Simulation summary

tetragonal Ag1 H3 K1 (No. 139) by PET-OMat-S (machine-learned potential) → C44 17.71 GPa, ν (Hill average) 0.178, isotropic aggregate V<sub>P</sub> 3.066 km s⁻¹, S-wave velocity of the polycrystalline material 1.918 km s⁻¹, Debye temperature from elastic constants 260.1 K
rhombohedral titanium nitride bromide (No. 166) by MACE-MPA-0+D3(BJ) (machine-learned potential) → C44 4.21 GPa, ν (Hill average) 0.359
trigonal Cd1 Na2 S2 (No. 156) by PET-OMAD-S (machine-learned potential) → C44 16.74 GPa, ν (Hill average) 0.292, isotropic aggregate V<sub>P</sub> 4.011 km s⁻¹, S-wave velocity of the polycrystalline material 2.175 km s⁻¹, Debye temperature from elastic constants 258.1 K
tetragonal Ba1 Pb1 Y1 (No. 139) by PET-MAD-S 1.6 (machine-learned potential) → C44 18.57 GPa, ν (Hill average) 0.241, isotropic aggregate V<sub>P</sub> 3.067 km s⁻¹, S-wave velocity of the polycrystalline material 1.791 km s⁻¹, Debye temperature from elastic constants 176.3 K